Simulation summary

PBEsol+DMFT run on RhNi7 (space group Fm-3m, No. 225), -2.4% equibiaxial strain in (001) finished: maximum long-time d-shell magnetic moment in the paramagnetic phase = 0.397 μ_B, largest instantaneous d-electron local moment = 1.225 μ_B, QP mass enhancement = 2.050
HSE06 run on Ca7Si2As2 (space group Fd-3m, No. 227) finished: computed smallest direct band-gap energy Eg,dir = 1.02 eV, computed E_gap with SO coupling = 1.01 eV